Simulation summary

formula  space group  functional  result
gallium vanadium molybdenum oxide Ga2VMoO6  No. 15  r2SCAN+U  stiffness coefficient c46 -13.3 GPa
silver gold sulfide AgAuS4  No. 13  r2SCAN  stiffness coefficient c11 84.9 GPa; stiffness coefficient c12 33.2 GPa; stiffness coefficient c13 38.4 GPa; stiffness coefficient c22 39.9 GPa; stiffness coefficient c23 31.2 GPa; stiffness coefficient c33 95.7 GPa